DFT results

| formula | symmetry | functional | n(0) | ε_inf | real part of the complex refractive index at 589 nm | optical anisotropy Δn in the long-wavelength limit | double refraction for 589 nm light | Abbe number V_d |
|---|---|---|---|---|---|---|---|---|
| C13H18N2O4S | P-1 | r2SCAN+rVV10 shifted to the HSE06 gap | 1.67 | 2.79 | 1.69 | 0.169 | 0.186 | 40 |